First-principles data

Ga3Pd2Li3 (space group R3m, rhombohedral) by r²SCAN => minimum over directions of the phonon-limited resistivity ρ at 300 K (r2SCAN, with SOC correction if any) 11.08 μΩ cm